Calculated properties

Within r2SCAN+rVV10, ScIn2Br5 in C2/c, #15 is found to have a field gradient Vzz (Sc) of 2.67 ×10²¹ V/m², a field gradient's asymmetry (Sc) of 0.77, a quadrupole coupling size (Sc) of 14.2 MHz, a highest NQR line (Sc) of 2.85 MHz, a field gradient Vzz (In) of -3.81 ×10²¹ V/m² and a field gradient's asymmetry (In) of 0.93. Na3Pb2NbS6 in C2/m, #12 was studied in r2SCAN, where its field gradient Vzz (Pb) equals 3.68 ×10²¹ V/m², its field gradient's asymmetry (Pb) equals 0.40, its field gradient Vzz (Nb) equals -2.19 ×10²¹ V/m², its field gradient's asymmetry (Nb) equals 0.10, its quadrupole coupling size (Nb) equals 16.9 MHz and its highest NQR line (Nb) equals 2.82 MHz.